DFT results

Calculations on HfCd2O4 (C2/m) with PBEsol yield a volume of the conventional unit cell (Z = 2) of 188.3 Å³ and a volume per atom of 13.45 Å³.
With MACE-MPA-0 (machine-learned potential), we obtain for Fe2CoPd (P4mm) a volume of the conventional unit cell of 154.7 Å³, a number of formula units Z of 3 and a volume per atom of 12.89 Å³.